Computed values

BiBrTe [P3m1]
functional: r2SCAN+D4
total magnetic moment per atom: 0.0 μB/atom

Mg$_2$NiPdSb$_2$ [R3m]
functional: r2SCAN+rVV10
total magnetic moment per atom: 0.0 μB/atom

Na4Sn5Bi3 [R3m]
functional: DFT-r2SCAN
ρ$_{calc}$: 5.52 g/cm³
energy relative to the most stable decomposition products: 30 meV per atom
cohesive energy of the solid: 2.51 eV/atom
N(E$_F$): 0.13 per eV per atom

Hf2MoB6 [P6/mmm]
functional: DFT-PBEsol
ρ$_{calc}$: 10.23 g/cm³
N(E$_F$): 0.44 per eV per atom